Calculated properties

According to r2SCAN, In3Al3P3Sb2As (P31m, trigonal) has a conventional cell volume of 314.3 Å³, a number of formula units Z of 1 and a volume per atom of 26.19 Å³.
At the r2SCAN level, BaMnSbF (P4/nmm, tetragonal) shows a conventional cell volume of 197.4 Å³ and a number of atoms in the cell of 8.
At the r²SCAN+D3 level, Tm2S3 (Ia-3) shows a conventional cell volume (80 atoms) of 1921 Å³.
At the r2SCAN level, NbRu2In (Fm-3m, cubic) shows a conventional cell volume (Z = 4) of 255.6 Å³.
According to r2SCAN, KAu4In2 (I4/mcm) has a conventional cell volume (Z = 4) of 642.9 Å³.
According to PBEsol, ε-FeSi (P213) has a conventional cell volume (8 atoms) of 85.39 Å³.
At the HSE06 level, Ca2NiPtIn4 (Amm2, orthorhombic) shows a conventional cell volume of 354.3 Å³ and a number of formula units Z of 2.
At the PBE level, Cs2PtCl6 (Fm-3m, cubic) shows a conventional cell volume (Z = 4) of 1189 Å³.
According to MS2, Pb2InNbO6 (Fm-3m, cubic) has a conventional cell volume (Z = 4) of 553.7 Å³.
At the LDA level, SrSb2O4 (R-3m, rhombohedral) shows a conventional cell volume (hexagonal axes) of 365.7 Å³, a number of formula units Z of 3 and a volume per atom of 17.42 Å³.
According to PBEsol, Ba3ZrTi2O9 (P4/mmm, tetragonal) has a conventional cell volume (Z = 1) of 199.1 Å³ and a volume per atom of 13.27 Å³.
At the r2SCAN level, NaAg2F6 (P1, triclinic) shows a conventional cell volume of 138.5 Å³ and a number of atoms in the cell of 9.
At the r2SCAN level, Ti6Pd16Si7 (Fm-3m, cubic) shows a conventional cell volume of 1699 Å³, a number of formula units Z of 4 and a volume per atom of 14.65 Å³.
At the MACE-MPA-0 (machine-learned potential) level, Tl4Br3Cl (Pm-3m) shows a conventional cell volume (8 atoms) of 303.1 Å³.
At the LDA level, Pb2ZnS3 (Immm, orthorhombic) shows a conventional cell volume (Z = 2) of 257.8 Å³.
According to r2SCAN, Zr6Pb3C4 (P-6m2) has a conventional cell volume (26 atoms) of 465.9 Å³.
According to r2SCAN, Ca3W2N6 (I4/mmm, tetragonal) has a conventional cell volume (Z = 2) of 296.9 Å³ and a volume per atom of 13.50 Å³.
At the HSE06 level, alpha-Co2P2O7 (P21/c) shows a conventional cell volume of 488.8 Å³, a number of formula units Z of 4 and a volume per atom of 11.11 Å³.
At the r2SCAN level, NbGeW2Si2 (Amm2, orthorhombic) shows a conventional cell volume of 180.3 Å³, a number of formula units Z of 2 and a volume per atom of 15.02 Å³.
According to PBEsol, NpCuSe2 (P2_1/c, monoclinic) has a conventional cell volume (Z = 4) of 320.0 Å³.
According to r²SCAN+rVV10, CsRb2BN2 (Cmcm, orthorhombic) has a conventional cell volume (24 atoms) of 555.4 Å³.
According to PBE+D3(BJ), 1T-NbTe2 (P-3m1, trigonal) has a conventional cell volume of 75.34 Å³ and a number of formula units Z of 1.
At the r2SCAN level, SrCaMoO5 (P-1, triclinic) shows a conventional cell volume (80 atoms) of 1123 Å³.
According to r²SCAN+rVV10, V2Al3 (P4/m, tetragonal) has a conventional cell volume (Z = 2) of 141.9 Å³.
According to r²SCAN+U, pyrochlore Y2Ti2O7 (Fd-3m, cubic) has a conventional cell volume (Z = 8) of 1031 Å³ and a volume per atom of 11.72 Å³.
At the HSE06 level, La2Pd2PBiO2 (P4mm, tetragonal) shows a conventional cell volume (8 atoms) of 157.0 Å³.
According to PBEsol, Sr2Co3O5 (Immm, orthorhombic) has a conventional cell volume of 238.6 Å³, a number of formula units Z of 2 and a volume per atom of 11.93 Å³.
According to r2SCAN, EuBr2·H2O (Pnma, orthorhombic) has a conventional cell volume (24 atoms) of 447.1 Å³.
At the r2SCAN level, ThPd4Pt8 (I4/mmm, tetragonal) shows a conventional cell volume of 432.9 Å³ and a number of formula units Z of 2.
At the CHGNet 0.3.0 (machine-learned potential) level, Mg2Si (Fm-3m) shows a conventional cell volume (Z = 4) of 257.5 Å³.
At the r2SCAN level, Sn7Ge2Si7 (P3m1) shows a conventional cell volume of 423.7 Å³ and a number of atoms in the cell of 16.
According to SevenNet-0 (machine-learned potential), MgCdBe4Te6 (P3m1, trigonal) has a conventional cell volume of 317.6 Å³ and a number of formula units Z of 1.